We ran r²SCAN+rVV10 on C16H13ClO3S (P-1) and found that its energy spacing of the two uppermost valence bands is 0.05 eV.
We ran r2SCAN meta-GGA on LaCuMgS3 (P21/m) and found that its energy spacing of the two uppermost valence bands is 0.08 eV.
When C8H5BF3IO4 (P-1, no. 2) is calculated with r²SCAN+rVV10, the energy spacing of the two uppermost valence bands is 0.12 eV.
When (BIBr2)(BI3) (Pm) is calculated with r²SCAN+rVV10, the energy spacing of the two uppermost valence bands is 0.29 eV.
When Cs2LiInBi2 (Ibam, no. 72) is calculated with r²SCAN+rVV10, the energy spacing of the two uppermost valence bands is 0.08 eV.
When Rb3Ca2PbBr9 (P-3m1, no. 164) is calculated with r²SCAN+rVV10, the energy spacing of the two uppermost valence bands is 0.24 eV.
When C6H4MoN6O8Zn2 (I-42m, no. 121) is calculated with r²SCAN+rVV10, the energy spacing of the two uppermost valence bands is 0.00 eV.
We ran r2SCAN meta-GGA on BaZnAs2O7 (P2_1/c, no. 14) and found that its energy spacing of the two uppermost valence bands is 0.00 eV.
We ran r2SCAN meta-GGA on CsLi2(SH)3 (P2_1/m, no. 11) and found that its energy spacing of the two uppermost valence bands is 0.00 eV.
When C18H20N2O4S2 (P-1, no. 2) is calculated with r²SCAN+rVV10, the energy spacing of the two uppermost valence bands is 0.23 eV.
We ran r²SCAN+rVV10 on Cs2Zn3S4 (Ibam, no. 72) and found that its energy spacing of the two uppermost valence bands is 0.00 eV.
We ran r²SCAN+rVV10 on Na2YGaCl6 (R3, no. 146) and found that its energy spacing of the two uppermost valence bands is 1.45 eV.
When CsAgCdBr4 (P2_1/m, no. 11) is calculated with r²SCAN+rVV10, the energy spacing of the two uppermost valence bands is 0.30 eV.
When calcium zirconium oxide (Pnma, no. 62) is calculated with r2SCAN meta-GGA, the energy spacing of the two uppermost valence bands is 0.00 eV.
When CsGeP (P6_3mc, no. 186) is calculated with r²SCAN+rVV10, the energy spacing of the two uppermost valence bands is 1.05 eV.
When rock-salt barium sulphide is calculated with r²SCAN+rVV10, the energy spacing of the two uppermost valence bands is 0.00 eV.
When C14H12O8S4 (P-1, no. 2) is calculated with r²SCAN+rVV10, the energy spacing of the two uppermost valence bands is 2.00 eV.
We ran r2SCAN meta-GGA on BiGaV2O8 (P-3m1, no. 164) and found that its energy spacing of the two uppermost valence bands is 0.32 eV.
When LaGaSe2 (Pmc21) is calculated with r²SCAN+rVV10, the energy spacing of the two uppermost valence bands is 1.83 eV.
We ran r2SCAN meta-GGA on Ca2Mg2CuP3 (P6_3/mmc, no. 194) and found that its energy spacing of the two uppermost valence bands is 0.00 eV.
We ran r²SCAN+rVV10 on Tl3BiS3 (P2_1/m, no. 11) and found that its energy spacing of the two uppermost valence bands is 0.09 eV.
When Zn2SnGeN4 (Pmn2_1, no. 31) is calculated with r2SCAN meta-GGA, the energy spacing of the two uppermost valence bands is 0.11 eV.
When Ca2ScNbO6 (C2/m) is calculated with r2SCAN meta-GGA, the energy spacing of the two uppermost valence bands is 0.02 eV.
We ran r²SCAN+rVV10 on C18H15BrF3NO (P1, no. 1) and found that its energy spacing of the two uppermost valence bands is 0.49 eV.
We ran r²SCAN+rVV10 on Cs2KPb2Cl7 (I4/mmm, no. 139) and found that its energy spacing of the two uppermost valence bands is 0.26 eV.
When C16H19ClFN (P-1, no. 2) is calculated with r²SCAN+rVV10, the energy spacing of the two uppermost valence bands is 0.00 eV.
When BaCaBiBr (R-3m, no. 166) is calculated with r²SCAN+rVV10, the energy spacing of the two uppermost valence bands is 0.00 eV.
When Ba2TmPaS6 (P21/c) is calculated with r²SCAN+rVV10, the energy spacing of the two uppermost valence bands is 0.00 eV.
When AgH3F4 (R-3c, no. 167) is calculated with r2SCAN meta-GGA, the energy spacing of the two uppermost valence bands is 0.00 eV.
When CaScAlSiO6 (P2_1/c, no. 14) is calculated with r2SCAN meta-GGA, the energy spacing of the two uppermost valence bands is 0.00 eV.
When RaNH (I4mm) is calculated with r2SCAN meta-GGA, the energy spacing of the two uppermost valence bands is 0.00 eV.
When CsHS2O6F2 (C2/c) is calculated with r2SCAN meta-GGA, the energy spacing of the two uppermost valence bands is 0.00 eV.